DFT results

orthorhombic SiO2 (space group Pna21); Vashishta (force field); conventional cell volume: 169.1 Å³; number of atoms in the cell: 12